{"formula": "Ca3In2As4", "sg": "Pnnm", "xc": "r2SCAN+SOC", "remark": "The undoped crystal's own electrons and holes change the coefficient by 10 μV/K or more up to 10¹⁸ per cm³ at 900 K, and the second set's often at heavier doping and lower temperature too. Those values hang on the gap, and on giving electrons and holes the same relaxation time. r2SCAN usually makes a gap too narrow. HSE06 gives these bands a gap of 0.82 eV", "undoped electrical conductivity over relaxation time along the a axis at 300 K [×10¹⁸ per Ω m s]": 4.4e-06, "undoped electrical conductivity over relaxation time along the a axis at 600 K [×10¹⁸ per Ω m s]": 0.0049, "undoped electrical conductivity over relaxation time along the a axis at 900 K [×10¹⁸ per Ω m s]": 0.063, "ratio of b-axis electrical conductivity to relaxation time at 300 K without doping [×10¹⁸ per Ω m s]": 2.3e-06, "ratio of b-axis electrical conductivity to relaxation time at 600 K without doping [×10¹⁸ per Ω m s]": 0.0028, "ratio of b-axis electrical conductivity to relaxation time at 900 K without doping [×10¹⁸ per Ω m s]": 0.036}
{"formula": "BaSn2", "sg": "P-3m1", "xc": "r2SCAN+SOC", "remark": "The undoped crystal's own electrons and holes change the coefficient by 10 μV/K or more up to 10¹⁹ per cm³ at 300 K, up to 10²⁰ at 600 K and up to 10²⁰ at 900 K, and the second set's often at heavier doping and lower temperature too. Those values, of which some even have their sign reversed, hang on the overlap, and on giving electrons and holes the same relaxation time. r2SCAN can close a real gap. HSE06 gives these bands no gap", "undoped electrical conductivity over relaxation time along the a axis at 300 K [×10¹⁸ per Ω m s]": 7.4, "undoped electrical conductivity over relaxation time along the a axis at 600 K [×10¹⁸ per Ω m s]": 17, "undoped electrical conductivity over relaxation time along the a axis at 900 K [×10¹⁸ per Ω m s]": 27, "intrinsic c-axis conductivity per unit relaxation time (σ_c/τ) at T = 300 K [×10¹⁸ per Ω m s]": 2.8, "intrinsic c-axis conductivity per unit relaxation time (σ_c/τ) at T = 600 K [×10¹⁸ per Ω m s]": 5.6, "intrinsic c-axis conductivity per unit relaxation time (σ_c/τ) at T = 900 K [×10¹⁸ per Ω m s]": 9.2}